Computed values

r2SCAN+rVV10 run on Sc5GeTe4 (I4/m) finished: elongation of the equilibrium shape = 1, flatness of the equilibrium shape = 1.03, share of the equilibrium shape on its main form of face = 44 %, mean surface energy of the equilibrium shape = 0.64 J/m², formation energy of a 5 nm particle = -1.152 eV per atom, sphericity of the equilibrium shape = 0.85
r2SCAN run on ScGe2 (Cmcm) (remark: with most of the surface rearranged) finished: elongation of the equilibrium shape = 1.13, flatness of the equilibrium shape = 1.02, share of the equilibrium shape on its main form of face = 47 %, mean surface energy of the equilibrium shape = 1.041 J/m², formation energy of a 5 nm particle = -0.423 eV per atom, sphericity of the equilibrium shape = 0.94
r2SCAN+rVV10 run on 1T-titanium diselenide finished: elongation of the equilibrium shape = 1, flatness of the equilibrium shape = 3.14, share of the equilibrium shape on its main form of face = 58 %, mean surface energy of the equilibrium shape = 0.37 J/m², formation energy of a 5 nm particle = -1.223 eV per atom, sphericity of the equilibrium shape = 0.75
r2SCAN run on Sr6Nb7O21 (R-3) finished: elongation of the equilibrium shape = 1.01, flatness of the equilibrium shape = 1, share of the equilibrium shape on its main form of face = 41 %, mean surface energy of the equilibrium shape = 1.31 J/m², formation energy of a 5 nm particle = -2.983 eV per atom, sphericity of the equilibrium shape = 0.94
r2SCAN run on Mn3CoSi4 (R3) finished: elongation of the equilibrium shape = 1.03, flatness of the equilibrium shape = 1, mean surface energy of the equilibrium shape = 1.794 J/m², formation energy of a 5 nm particle = -0.175 eV per atom, sphericity of the equilibrium shape = 0.96
r2SCAN+rVV10 run on K3Cu3As2 (R-3m) finished: elongation of the equilibrium shape = 1, flatness of the equilibrium shape = 1.8, share of the equilibrium shape on its main form of face = 41 %, mean surface energy of the equilibrium shape = 0.58 J/m², formation energy of a 5 nm particle = -0.256 eV per atom
r2SCAN run on Hf6O (R-3) finished: elongation of the equilibrium shape = 1, flatness of the equilibrium shape = 1.08, share of the equilibrium shape on its main form of face = 37 %, mean surface energy of the equilibrium shape = 2.03 J/m², formation energy of a 5 nm particle = -0.555 eV per atom, sphericity of the equilibrium shape = 0.95
r2SCAN run on Hf9Mo4Fe (P63/mmc) finished: elongation of the equilibrium shape = 1, flatness of the equilibrium shape = 1.01, mean surface energy of the equilibrium shape = 2.226 J/m², formation energy of a 5 nm particle = 0.251 eV per atom